Calculated properties

We ran PBEsol on Ga4 Mn2 Y1(101) surface (I4/mmm, No. 139) (thickness t = 4.0 Å) and found that its mean density of states in a window of roughly ±0.2 eV centred on EF is 1.002 states/eV per atom, its electron spin polarization in an energy window around EF is -30.20 % and its maximum spin magnetic moment on a single atom is 3.626 μ_B.
We ran r²SCAN on Hg1 In2 Pt3 (P4/mmm, No. 123) (+4.5% equibiaxial strain in (001), other strain components zero) and found that its mean density of states in a window of roughly ±0.2 eV centred on EF is 0.440 states/eV per atom, its energy difference ΔE with respect to the unstrained lattice is 57.28 meV atom⁻¹ and its mean in-plane stress (negative in compression) is 9.883 GPa.
When Ag2 Ga1 Ge1 Sr1 (Imm2, No. 44) is calculated with HISS, the mean density of states in a window of roughly ±0.2 eV centred on EF is 0.321 states/eV per atom.
When Hf1 Se6 Ta1 Zr1 (P3m1, No. 156) is calculated with MN12-SX, the mean density of states in a window of roughly ±0.2 eV centred on EF is 0.243 states/eV per atom.
When Al6 Cu1 Ir3 (P3m1, No. 156) (fixed Ni3CuAl6 cell) is calculated with r²SCAN, the mean density of states in a window of roughly ±0.2 eV centred on EF is 0.355 states/eV per atom.
We ran PBEsol on C1 Si4 Sn3 (Pmm2, No. 25) (biaxially strained by +2% in the (001) plane) and found that its mean density of states in a window of roughly ±0.2 eV centred on EF is 0.214 states/eV per atom, its energy difference ΔE with respect to the unstrained lattice is 5.147 meV atom⁻¹ and its mean in-plane stress (negative in compression) is 1.892 GPa.
When B2 TaRu is calculated with LAK, the mean density of states in a window of roughly ±0.2 eV centred on EF is 1.536 states/eV per atom and the mean magnitude of the group velocity on the Fermi surface is 3.360 10⁵ m/s.
When Ag2 Au3 In1 (P-6m2, No. 187) ([11-20], [0001] shear strain component = +2.25%) is calculated with PBEsol, the mean density of states in a window of roughly ±0.2 eV centred on EF is 0.279 states/eV per atom, the energy difference ΔE with respect to the unstrained lattice is 1.176 meV atom⁻¹ and the stress in shear is 0.841 GPa.
When Pt2Mo-type VNi2 (Immm) is calculated with r2SCAN+SOC, the mean density of states in a window of roughly ±0.2 eV centred on EF is 0.823 states/eV per atom.
We ran OFR2 on Cu2 Y2 Zn1 (Immm, No. 71) and found that its mean density of states in a window of roughly ±0.2 eV centred on EF is 0.816 states/eV per atom.
When Ag2 Au1 Cd1 Sc4 (R-3m, No. 166) is calculated with LDA, the mean density of states in a window of roughly ±0.2 eV centred on EF is 0.986 states/eV per atom.
When Rh2Fe3 (I4/mmm) is calculated with r2SCAN+rVV10, the mean density of states in a window of roughly ±0.2 eV centred on EF is 0.652 states/eV per atom, the electron spin polarization in an energy window around EF is -67.19 % and the maximum spin magnetic moment on a single atom is 3.433 μ_B.
When Ge2 Hf2 Ni1(010) surface (C2/m, No. 12) (thickness t = 7.8 Å) is calculated with BLYP, the mean density of states in a window of roughly ±0.2 eV centred on EF is 0.807 states/eV per atom.
We ran PBEsol on Cu1 Ga1 O6 W2 (R3, No. 146) and found that its mean density of states in a window of roughly ±0.2 eV centred on EF is 0.504 states/eV per atom.
When a film with its surfaces parallel to the (100) planes of Hf1 Si2 Ta2 Zr1 (t ≈ 8 Å, outermost Ta atoms replaced with V) is calculated with HSE06, the mean density of states in a window of roughly ±0.2 eV centred on EF is 0.842 states/eV per atom.
We ran HSE06 on S1 Se1 Tl4 (C2/m, No. 12) (biaxially strained by -2.4% in the (010) plane) and found that its mean density of states in a window of roughly ±0.2 eV centred on EF is 0.044 states/eV per atom.
When Cu1 V3 (Cmmm, No. 65) (external pressure of 5 GPa) is calculated with WC, the mean density of states in a window of roughly ±0.2 eV centred on EF is 0.898 states/eV per atom and the mean magnitude of the group velocity on the Fermi surface is 3.316 10⁵ m/s.
We ran LDA on a sheet of TiV2Se6 (C2/m) (1 layer) and found that its mean density of states in a window of roughly ±0.2 eV centred on EF is 0.423 states/eV per atom, its electron spin polarization in an energy window around EF is 22.55 % and its maximum spin magnetic moment on a single atom is 1.201 μ_B.
When a film with its surfaces parallel to the (001) planes of Au1 Ta4 (~11 Å thick ({110} of the parent cubic lattice)) is calculated with r²SCAN, the mean density of states in a window of roughly ±0.2 eV centred on EF is 0.796 states/eV per atom.
When KTi2F7 (Cmmm) is calculated with MGGAC, the mean density of states in a window of roughly ±0.2 eV centred on EF is 0.440 states/eV per atom, the electron spin polarization in an energy window around EF is 100 % and the maximum spin magnetic moment on a single atom is 0.933 μ_B.
We ran r2SCAN+SOC on Sb2 Sn1 Ti6 (P-62m, No. 189) and found that its mean density of states in a window of roughly ±0.2 eV centred on EF is 0.598 states/eV per atom.
When Ba1 Ge2 La1 (Cmcm, No. 63) is calculated with WC, the mean density of states in a window of roughly ±0.2 eV centred on EF is 0.673 states/eV per atom.
We ran r²SCAN on MnCo4Pd4 (I4/mmm) (on the lattice of MnCo4Ni4) and found that its mean density of states in a window of roughly ±0.2 eV centred on EF is 0.658 states/eV per atom, its electron spin polarization in an energy window around EF is -50.15 %, its Hill shear modulus is 128.5 GPa, its VRH Young's modulus is 349.6 GPa, its elastic stiffness constant C11 is 671.4 GPa and its elastic stiffness constant C12 is 225.8 GPa.
We ran PBEsol on Ni5Mn3 (I4/mmm) and found that its mean density of states in a window of roughly ±0.2 eV centred on EF is 1.026 states/eV per atom, its electron spin polarization in an energy window around EF is -0.52 %, its elastic stiffness constant C11 is 324.8 GPa, its elastic stiffness constant C12 is 53.34 GPa, its elastic stiffness constant C13 is 168.1 GPa and its elastic stiffness constant C33 is 188.0 GPa.
When Cd2 Pd1 Y3 (P4/mmm, No. 123) is calculated with HSE06, the mean density of states in a window of roughly ±0.2 eV centred on EF is 0.485 states/eV per atom, the Hill shear modulus is 31.30 GPa, the VRH Young's modulus is 81.12 GPa, the elastic stiffness constant C11 is 112.5 GPa, the elastic stiffness constant C12 is 38.48 GPa and the elastic stiffness constant C13 is 52.66 GPa.
When AgCuAuSn (Pmmm) is calculated with LDA, the mean density of states in a window of roughly ±0.2 eV centred on EF is 0.307 states/eV per atom.
When C49 zirconium disilicide (external pressure of 10 GPa) is calculated with mTASK, the mean density of states in a window of roughly ±0.2 eV centred on EF is 0.159 states/eV per atom.
We ran HSE06 on Cu3 V1 (Pm-3m, No. 221) and found that its mean density of states in a window of roughly ±0.2 eV centred on EF is 0.266 states/eV per atom, its electron spin polarization in an energy window around EF is -24.37 % and its maximum spin magnetic moment on a single atom is 2.766 μ_B.
When Ni1 Pd1 Sn8 (C222, No. 21) is calculated with PBEsol (remark: doubtful), the mean density of states in a window of roughly ±0.2 eV centred on EF is 0.347 states/eV per atom.
When Hf4 Mo1 N4 V1 (Cm, No. 8) is calculated with HSE06, the mean density of states in a window of roughly ±0.2 eV centred on EF is 0.253 states/eV per atom.
We ran r2SCAN-L on HfZr2CN2 (I4/mmm) and found that its mean density of states in a window of roughly ±0.2 eV centred on EF is 0.266 states/eV per atom.
We ran r²SCAN on a film with its surfaces parallel to the (010) planes of In1 Ti5 (slab thickness of about 12 Å) and found that its mean density of states in a window of roughly ±0.2 eV centred on EF is 1.570 states/eV per atom.